{"compound": "Ru₂SnSi", "space_group": "P4/mmm, no. 123", "method": "DFT-r2SCAN", "reflectance at 450 nm [%]": 47, "reflectance at 550 nm [%]": 50, "reflectance at 633 nm [%]": 48, "reflectance at 650 nm [%]": 48}
{"compound": "fcc Co (100)/BaO (100)", "method": "r2SCAN+rVV10", "closest atomic contact across the interface [Å]": 2.05, "interfacial dipole energy [eV]": 2.86}
{"compound": "Ca5LaGa6", "space_group": "Cmmm", "method": "DFT-r2SCAN", "ε′(633 nm)": -8.7, "ε″(633 nm)": 16}
{"compound": "Ag₉Ge₂O₈(NO₃)", "space_group": "P1, no. 1", "method": "DFT-r2SCAN", "V/N [Å³ per atom]": 14.4}
{"compound": "C15 NbCo2", "space_group": "Fd-3m", "system": "Mg substituting for Co, 1 in 16", "method": "optB88-vdW", "remark": "doubtful: it includes the strain energy of another functional's geometry", "substitution energy [eV]": 1.14}
{"compound": "ZnSn₀.₈₇₅Si₀.₁₂₅P₂", "space_group": "I4̄2d, no. 122", "system": "randomly substituted solid solution", "method": "DFT-HSE06", "theoretical band-gap energy (incl. SOC) [eV]": 1.83}
{"compound": "Mo₂RuB₂", "space_group": "Pnnm, no. 58", "system": "dilute limit of Cr doping", "method": "DFT-r2SCAN", "remark": "it replaces Mo", "dissolution enthalpy under solute-saturated conditions [eV]": 0.13, "solute misfit volume [Å³ per solute atom]": -3.1, "solute magnetic moment [μ_B]": 1.7}
{"compound": "alpha-C2SH (Ca₂SiO₃(OH)₂)", "method": "r2SCAN shifted to the HSE06 gap", "absorption threshold for vertical transitions at α = 1 μm⁻¹ [eV]": 6.84, "theoretical optical absorption onset relative to E_g [eV]": 0.34, "absorption threshold for vertical transitions at α = 10 μm⁻¹ [eV]": 7.89, "α at 589 nm (direct transitions only) [per μm]": 0.00, "ideal solar cell efficiency for a 0.5 μm thick absorber with direct absorption only [%]": 0.0}